Calculated properties

formula  space group  method  result
Ni  Fm-3m  AM05  conventional cell volume (4 atoms) 41.44 Å³
Ga6SSe5  Cm, monoclinic  PET-OMat-S+D3(BJ) (machine-learned potential)  conventional cell volume 578.6 Å³; number of atoms in the cell 24
B2CuF8Tl  R-3, rhombohedral  r²SCAN  conventional cell volume (hexagonal axes, Z = 3) 486.0 Å³
AgCu5Ni2  Pmm2, orthorhombic  HISS  conventional cell volume 97.73 Å³; number of atoms in the cell 8
CsK3Se6  Cm  PET-MAD-S 1.6 (machine-learned potential)  conventional cell volume (20 atoms) 662.6 Å³
A15 IrV3  -  OFR2  conventional cell volume (Z = 2) 106.4 Å³
Al2As3B2N  Amm2, orthorhombic  HSE06  conventional cell volume 244.7 Å³; number of atoms in the cell 16
GaTiZr4  P4/mmm, tetragonal  r²SCAN  conventional cell volume 125.2 Å³; number of atoms in the cell 6; volume per atom 20.87 Å³
lanthanum yttriate (LaYO3)  P3m1, trigonal  PBEsol  conventional cell volume 73.12 Å³; number of atoms in the cell 5; volume per atom 14.62 Å³
S3Si2Te  C2, monoclinic  SevenNet-l3i5 (machine-learned potential)  conventional cell volume 316.1 Å³; number of atoms in the cell 12
Sr2Mn2OSe2F2  I4/mmm  vdW-DF2  conventional cell volume 346.9 Å³; number of atoms in the cell 18
SrCaAu2Ga2  P-3m1  r²SCAN  conventional cell volume 139.0 Å³; number of formula units Z 1
Cs2AgPBr6  Fm-3m  r²SCAN  conventional cell volume (40 atoms) 1275 Å³
CSi3  P3m1  PBE  conventional cell volume (4 atoms) 59.66 Å³
IrMnNiSn  Pmmm, orthorhombic  MACE-MPA-0 (machine-learned potential)  conventional cell volume 59.61 Å³; number of formula units Z 1; volume per atom 14.90 Å³
AlIn2Sb3  P3m1, trigonal  PBE  conventional cell volume 412.0 Å³; number of atoms in the cell 12; volume per atom 34.34 Å³